## ilmenite-type ZnTiO$_3$ (space group R-3, rhombohedral)
NEVPT2 results
energy of Ni²⁺'s ³T2 band: 0.978 eV
energy of Ni²⁺'s ³T1(F) band: 1.66 eV
energy of Ni²⁺'s ³T1(P) band: 3.27 eV